DFT results

crystal	symmetry	functional	result
Ag2Al3	R-3m	r²SCAN	unit cell volume (hexagonal axes, Z = 3) 246.0 Å³
BaAg$_8$In$_4$	I4/mmm	r²SCAN	unit cell volume (26 atoms) 558.7 Å³